First-principles data

| crystal | symmetry | functional | result |
|---|---|---|---|
| MgTiB2O6 | R-3 | r2SCAN | cell volume (hexagonal axes, 30 atoms) 273.0 Å³; volume per atom 9.100 Å³ |
| beta-Mg3As2 | P-3m1 | r2SCAN+rVV10 | unit cell volume 105.0 Å³; number of formula units Z 1 |
| In2Na5S2 | Cmcm | r2SCAN+rVV10 | cell volume V (36 atoms) 853.6 Å³; volume per atom 23.71 Å³ |
| BaCaRu2O6 | Imm2 | PBE | conventional cell volume 252.2 Å³; number of formula units Z 2; volume per atom 12.61 Å³ |